Calculated properties

## NaLiThN<sub>2</sub> (space group P3m1)
r2SCAN meta-GGA results
density: 6.40 g/cm³
cohesive energy: 4.63 eV/atom